Zr3CrIn2C2 [P3m1] | WC (remark: another spin order may be lower) | magnetic moment per formula unit 1.76 μB
Hf2OsC [R-3m] | DFT (r2SCAN) | magnetic moment per formula unit 0.00 μB
Co₂Ag₃Ir₃ [Amm2] | DFT-PBEsol (remark: another spin order may be lower) | total magnetic moment 3.64 μB per formula unit
Al₂Te₂Se [Imm2] | r²SCAN+rVV10 | magnetic moment 0.00 μB/formula unit
TiN [Pm-3m] | DFT-PBEsol (remark: doubtful: two programs disagree under PBEsol) | total magnetic moment per formula unit 0.13 μB
ScMnCuPt [F4̄3m] | hybrid DFT (HSE06) (remark: another spin order may be lower) | net moment m per formula unit 4.56 μ_B
Li₂NiV₃O₁₀ [Pm] | PBE+U (remark: another spin order may be lower) | net magnetic moment 3.01 μB per formula unit
CsKEu2Sb2 [P4mm] | r²SCAN+rVV10 | net moment per formula unit 14.00 μB